First-principles data

compound & symmetry & method & result \\
\hline
RbLa2CuS4 & Cmcm & r2SCAN+rVV10 & mean Bader charge on rubidium atoms 0.82 e; mean Bader charge on lanthanum atoms 1.89 e; mean Bader charge on copper atoms 0.45 e; mean Bader charge on sulfur atoms -1.26 e \\
Y2ZrP3 & I4/mmm, #139 & r2SCAN & mean Bader charge on yttrium atoms 1.80 e; mean Bader charge on zirconium atoms 1.85 e; mean Bader charge on phosphorus atoms -1.82 e \\
CaTi2Sb2O & P4/mmm, #123 & r2SCAN & mean Bader charge on calcium atoms 1.46 e; mean Bader charge on titanium atoms 1.42 e; mean Bader charge on antimony atoms -1.46 e; mean Bader charge on oxygen atoms -1.39 e \\
La2Mg12Ag7 & P-6 & r2SCAN & mean Bader charge on lanthanum atoms 1.44 e; mean Bader charge on magnesium atoms 1.37 e; mean Bader charge on silver atoms -2.76 e \\